Simulation summary

We ran PET-OMat-S (machine-learned potential) on stannite-type SnMnCu2S4 and found that its unit-cell volume (Z = 2) is 329.3 Å³.

When HfSiGe2 (space group No. 38) is calculated with DFT (PBEsol), the conventional cell volume (Z = 4) is 339.6 Å³ and the volume per atom is 21.22 Å³.

When InIrHfMg (space group No. 216) is calculated with DFT-LDA, the volume of the conventional unit cell (Z = 4) is 271.0 Å³.

We ran r2SCAN meta-GGA on ThCoNiH2 (space group P63/mmc) and found that its unit cell volume (Z = 2) is 117.4 Å³.

When FeZr4P (space group No. 124) is calculated with DFT (PBE), the volume of the unit cell is 224.8 Å³ and the number of atoms in the cell is 12.

We ran PBEsol+D3(BJ) on cubic ZnTe and found that its cell volume V is 214.5 Å³, its number of atoms in the cell is 8 and its volume per atom is 26.81 Å³.

When BaY2O2F6 (space group No. 12) is calculated with r2SCAN+rVV10, the conventional cell volume is 324.1 Å³ and the number of formula units Z is 2.

We ran DFT (PBE) on HfSnGe2O8 (space group I-4) and found that its unit-cell volume is 257.4 Å³ and its number of atoms in the cell is 24.

When Ti2HfSi6 (space group No. 21) is calculated with MS1, the unit-cell volume (Z = 2) is 265.7 Å³.

We ran DFT (PBE) on PdNiGe (space group Amm2) and found that its unit-cell volume (Z = 6) is 250.5 Å³.

We ran r2SCAN+rVV10 on ZrGeSb (space group No. 129) and found that its unit cell volume is 125.9 Å³, its number of formula units Z is 2 and its volume per atom is 20.98 Å³.

We ran r2SCAN meta-GGA on MnTiSb4 (space group No. 97) and found that its conventional cell volume is 261.6 Å³ and its number of formula units Z is 2.

We ran PET-MAD-S 1.6 (machine-learned potential) on zinc blende MgO and found that its unit-cell volume (8 atoms) is 95.23 Å³.

When AlGa2BN4 (space group Amm2) is calculated with DFT (PBE), the conventional cell volume is 162.5 Å³ and the number of atoms in the cell is 16.

When Zn2Ag4CaSr5 (space group No. 12) is calculated with PET-OMAD-S (machine-learned potential), the cell volume is 660.4 Å³, the number of formula units Z is 2 and the volume per atom is 27.52 Å³.

When Pd4Se (space group No. 114) is calculated with r2SCAN meta-GGA, the unit cell volume (10 atoms) is 158.2 Å³ and the volume per atom is 15.82 Å³.